Simulation summary

According to r2SCAN with spin–orbit coupling, ZnO (space group P63mc) (remark: The undoped crystal's own electrons and holes change the coefficient by 10 μV/K or more up to 10¹⁸ per cm³ at 900 K, and the second set's often at heavier doping and lower temperature too. Those values hang on the gap, and on giving electrons and holes the same relaxation time. r2SCAN usually makes a gap too narrow) has an intrinsic electrical conductivity in the a direction divided by the relaxation time at 600 K of 0.00011 ×10¹⁸ per Ω m s, an intrinsic electrical conductivity in the a direction divided by the relaxation time at 900 K of 0.0082 ×10¹⁸ per Ω m s, a σcc/τ at zero doping and T = 600 K of 0.00010 ×10¹⁸ per Ω m s and a σcc/τ at zero doping and T = 900 K of 0.0079 ×10¹⁸ per Ω m s.
According to r2SCAN, Ca2La7 (space group P-31m) (remark: metallic, and in good metals electrons carry most of the heat) has a Pugh's ratio B/G of 1.60, a longitudinal speed of sound of 2.86 km/s, a transverse sound velocity of 1.67 km/s, a vm of 1.86 km/s, a Debye temperature of 162 K and a κ_min of 0.30 W m-1 K-1.
According to r2SCAN, a (001)-oriented monoclinic AlNbO4 surface (terminated by 2 O over Al) has a filled surface-state position with respect to the VB maximum of 0.41 eV and a tensile surface stress τ averaged over in-plane directions of 4.6 N/m.
According to HSE06, a potassium vacancy defect in C2H4K2N2O5 (space group P2_1/c) (4e site (0.19, 0.74, 0.22)) (remark: further charges may be stable) has a (0/−1) CTL above the VBM of 0.66 eV and a (0/−1) CTL below the CBM of 3.85 eV.
According to r2SCAN, Na2GaBSe4 (space group I-4) has an energy above the convex hull of 39 meV per atom, a cohesive energy of the solid of 3.47 eV atom⁻¹ and a mass per unit volume of 3.98 g/cc.
According to r2SCAN, Ca3CuAu3 (space group C2/m) has a Bader volume averaged over Ca sites of 14.6 Å³, a Bader volume averaged over Cu sites of 18.3 Å³ and a Bader volume averaged over Au sites of 33.6 Å³.
According to r2SCAN with HSE06 band edges, arsenic-site selenium in monoclinic ZnAs2 (at (0.07, 0.74, 0.89), Wyckoff 4e, for the growth condition that minimizes the defect's E_f) has a ΔHf (EF = E_VBM + Eg/2) of 1.33 eV.
At the HSE06 level, molybdenum-site rhenium (next to 8 Mo and 4 Ni) in Mo6PtNi (space group P4/mmm) (1 out of 24) shows an energy of substitution of -0.6 eV.
At the PET-OMat-S (machine-learned potential) level, MnCoNiTl (space group F-43m) (lattice parameters set to MnCoNiSn values) shows a lowest ω_opt(Γ) (< 0 if imaginary) of 176.2 1/cm.
At the r2SCAN level, a (101)-oriented CuSnIrS4 surface (space group Imma) (terminated by Sn over Cu, from the bulk band edges) shows a surface ionisation energy of 4.3 eV.
At the r2SCAN with HSE06 band edges level, oxygen-site nitrogen in Ga(IO3)3 (space group P6_3) (6c position, (x, y, z) = (0.13, 0.55, 0.79)) (remark: further charges may be stable) shows a no-phonon line energy for electron trapping by the defect in charge state 0 of 2.71 eV, a Franck-Condon shift dFC for capture of an electron by a center of charge 0 of 1.09 eV, an average phonon energy ⟨ħω⟩ for electron trapping at a defect of charge 0 of 47 meV, a Huang–Rhys factor S (lower bound, electron capture, q = 0) of 22.9, a configuration-coordinate crossing-point barrier for electron capture by the 0 charge state of 0.61 eV and a peak photon energy emitted if electron capture by the 0 charge state is radiative of 1.62 eV.
According to HSE06, C9H14BrN (space group P2_1) has a calculated minimum direct energy gap of 5.22 eV and a calculated band gap with SOC of 5.10 eV.